Calculated properties

1. tetragonal GaIr2Nb2Sb (I-42d, tetragonal): r2SCAN electron DOS effective mass 0.40 m₀, effective density of states at the conduction band edge at 300 K 6.3e+18 cm^-3, E_CB2 − E_CB1 0.00 eV, mh* 0.49 m₀, hole DOS effective mass 0.81 m₀, effective density of states at the valence band edge at 300 K 1.8e+19 cm^-3
2. Mg0.636Zn0.364Te (P63mc), random alloy: HSE06 computed VBM–CBM gap 2.83 eV
3. tetragonal CrInAsO6 (P42nm, tetragonal): r²SCAN+U ΔHf -1.70 eV atom⁻¹
4. non-crystalline Si42.86N57.14, B interstitial defect, averaged over sites: HSE06 (remark: this method missed its lab check in oxides; a learned potential made the glass) unrelaxed charge transition level from E_VBM, +2 → +1 in the +2 geometry 2.60 eV, EC − Et, vertical transition +2 → +1 1.56 eV
5. orthorhombic TcK5O4F2 (Amm2, orthorhombic): HSE06 computed smallest valence-to-conduction band separation at the same k-point 2.69 eV
6. tetragonal Ga4Co5Ta (P4/mmm, tetragonal): r2SCAN 4p orbital population per Ga atom (occupied states) 2.4, normalized first moment of the occupied Ga 4p projected density of states about EF -4.53 eV
7. Co2TeO6 (P42/mnm), at 600 K: r²SCAN+U 3rd-order/2nd-order force ratio in percent for thermal displacements with classical statistics 17, four-phonon share of heat-carrying phonon scattering in per cent 15, coherences' conductivity κC as a percentage of total lattice thermal conductivity 3
8. cubic Mg3Y3N (Fd-3m, cubic): r2SCAN bare plasma frequency ωpl 1.69 eV, rms electron group velocity at EF 2.27 ×10⁵ m/s, ρ·λ 41.9 ×10⁻¹⁶ Ω m²
9. rhombohedral Sr3P (R-3m, rhombohedral): r²SCAN+rVV10 bare plasma frequency ωpl 1.78 eV, rms electron group velocity at EF 3.41 ×10⁵ m/s, ρ·λ 55.7 ×10⁻¹⁶ Ω m², plasma frequency along the direction where it is lowest 1.21 eV, maximum Drude plasma frequency 2.01 eV, product of resistivity and electron mean free path along the most favourable axis 43.8 ×10⁻¹⁶ Ω m²
10. tetragonal FeMnN2 (I-42d, tetragonal): PBEsol crystallographic density Dx 6.29 g/cm³, energy relative to competing phases 2 meV per atom, electronic DOS g(EF) 0.70 per eV per atom
11. SiSSe (C2/m): DD-RSH-CAM computed Eg (direct) 4.266 eV
12. tetragonal Zn4RbP2As (P4/mmm, tetragonal): PBEsol+SOC ΔHf -0.27 eV atom⁻¹